[r2SCAN+rVV10] Ba2H2BrF (P3m1, trigonal): unit cell volume = 129.7 Å³, number of formula units Z = 1, volume per atom = 21.61 Å³
[r2SCAN] ThIn (P4/mmm, tetragonal): cell volume V (Z = 1) = 58.14 Å³
[r2SCAN] Sr2Hf3N5 (R-3m, rhombohedral): unit cell volume (hexagonal axes, Z = 6) = 819.0 Å³
[r2SCAN] SrCu4P2 (R-3m, rhombohedral): unit cell volume (hexagonal axes, 21 atoms) = 328.2 Å³
[r2SCAN] YPd2P2 (I4/mmm, tetragonal): conventional cell volume (10 atoms) = 164.6 Å³, volume per atom = 16.46 Å³
[PET-OMat-S (machine-learned potential)] CoPdCu2N (P4/mmm, tetragonal): cell volume V = 57.07 Å³, number of formula units Z = 1
[rVV10] PTeS2 (P1, triclinic): conventional cell volume = 233.1 Å³, number of formula units Z = 2
[r2SCAN] Fe3B2 (Immm, orthorhombic): unit cell volume (Z = 2) = 89.60 Å³, volume per atom = 8.960 Å³
[r2SCAN] niobium iron antimonide half-Heusler: unit cell volume = 207.8 Å³, number of formula units Z = 4
[r2SCAN] Ti2Ni2Sn (P42/mnm, tetragonal): volume of the conventional unit cell = 293.6 Å³, number of formula units Z = 4
[SevenNet-0 (machine-learned potential)] Hf2Ni2Sn (P4/mbm): volume of the conventional unit cell = 169.5 Å³, number of formula units Z = 2
[HSEsol] KAg2SbS4 (I-42m, tetragonal): unit-cell volume (16 atoms) = 396.8 Å³, volume per atom = 24.80 Å³
[r2SCAN] ordered LaCu2In0.5Al1.5 (P-4m2, tetragonal): conventional cell volume (10 atoms) = 194.2 Å³
[PBE] monoclinic bismuth antimonate (C2/c, monoclinic): cell volume V (24 atoms) = 329.8 Å³
[LDA] Mg3MnO4 (Pmmm, orthorhombic): volume of the unit cell (8 atoms) = 74.41 Å³, volume per atom = 9.301 Å³
[r2SCAN+U] Li4CoIrO6 (C2, monoclinic): unit cell volume (Z = 2) = 206.6 Å³, volume per atom = 8.610 Å³